Computed values

Within MACE-MPA-0 (machine-learned potential), CaCdBi2S4Br2 (C2/m) is found to have a cell volume V of 544.3 Å³ and a number of formula units Z of 2.